Calculated properties

Within PBEsol, the (11-20) face of MgZnO<sub>2</sub> (P3m1) (6.5 Å thick film) is found to have a VBM depth below vacuum of 5.8 eV.